Computed values

At the AMSET without the carriers' screening of phonons (r2SCAN's bands fitted to HSE06's, with spin-orbit coupling) level, SrIn2O4 (No. 62) shows a fraction of electron scattering due to polar phonons in the pure crystal at 900 K of 99 %, a thermoelectric power factor (PF) anisotropy ratio, best/worst axis, with electron doping optimised for the best axis (AMSET, T = 900 K) of 1.1, a peak n-type thermoelectric power factor S²σ at 900 K along the most favorable axis, from AMSET of 2.7 μW/(cm K²), an electrical conductivity at an electron concentration of 10¹⁹ cm⁻³ and 900 K (AMSET) of 24 S/cm and a μe (n = 10¹⁹ cm⁻³, 900 K, AMSET) of 15 cm2/V·s.
At the AMSET without the carriers' screening of phonons (r2SCAN's bands fitted to HSE06's, with spin-orbit coupling) level, ilmenite CdSnO3 (No. 148) shows a fraction of electron scattering due to polar phonons in the pure crystal at 900 K of 99 %, a thermoelectric power factor (PF) anisotropy ratio, best/worst axis, with electron doping optimised for the best axis (AMSET, T = 900 K) of 1.1, a peak n-type thermoelectric power factor S²σ at 900 K along the most favorable axis, from AMSET of 3.0 μW/(cm K²), an electrical conductivity at an electron concentration of 10¹⁹ cm⁻³ and 900 K (AMSET) of 36 S/cm and a μe (n = 10¹⁹ cm⁻³, 900 K, AMSET) of 22 cm2/V·s.